formula  space group  theory  result
Ge2Mn2U  I4/mmm  MACE-MPA-0 (machine-learned potential)  unit cell volume (10 atoms) 165.6 Å³
CaScGe2  Amm2  DFT (PBEsol)  unit cell volume 167.9 Å³; number of formula units Z 2; volume per atom 20.99 Å³
ScGaN2  P3m1  DFT (PBE)  unit cell volume 52.91 Å³; number of atoms in the cell 4
Co5Si3U  P4/mmm  MACE-MPA-0 (machine-learned potential)  unit cell volume 115.0 Å³; number of formula units Z 1
Ni2P4Sr  Fddd  DFT (r2SCAN)  unit cell volume 933.5 Å³; number of atoms in the cell 56
K2FeS2O6  C2/m  PBE+U  unit cell volume 320.3 Å³; number of atoms in the cell 22
AgCd2GaO4  I-42m  MACE-MPA-0 (machine-learned potential)  unit cell volume (Z = 2) 249.1 Å³
NaSbTe2  R-3m  hybrid DFT (HSE06)  unit cell volume (hexagonal axes, 12 atoms) 377.8 Å³; volume per atom 31.48 Å³
Ga2N7Sc5  C2/m  PET-OMAD-S (machine-learned potential)  unit cell volume 298.8 Å³; number of atoms in the cell 28
MgPt2Sc2  P4/mbm  PET-OMAD-S (machine-learned potential)  unit cell volume (Z = 2) 186.1 Å³; volume per atom 18.61 Å³
TaW2Sn  Ama2  DFT (PBEsol)  unit cell volume 271.1 Å³; number of formula units Z 4; volume per atom 16.94 Å³
thorium heptaphosphide  P212121  DFT (r2SCAN)  unit cell volume 608.6 Å³; number of formula units Z 4
Bi2NiPtSc2  Pm  DFT (r2SCAN)  unit cell volume 513.8 Å³; number of formula units Z 4
CSiY3  Pm-3m  rSCAN  unit cell volume 109.8 Å³; number of atoms in the cell 5
Ca2Ni6P5  I4/mmm  DFT (PBE)  unit cell volume 356.2 Å³; number of formula units Z 2
Bi2NiS5  P-1  r2SCAN+rVV10  unit cell volume 1802 Å³; number of formula units Z 10